DFT results

## Sc6Se2Te3S [C2]
PET-OMAD-S (machine-learned potential) results
cell volume (Z = 2): 518.1 Å³

## terbium cobalt hydride TbCoH4 [Cmcm]
r2SCAN results
cell volume: 198.0 Å³
number of atoms in the cell: 24

## Sn3O2 [P4/nmm]
r2SCAN+rVV10 results
cell volume (Z = 2): 194.2 Å³
volume per atom: 19.42 Å³

## Mg6S5Se [P3m1]
PBEsol results
cell volume: 277.2 Å³
number of atoms in the cell: 12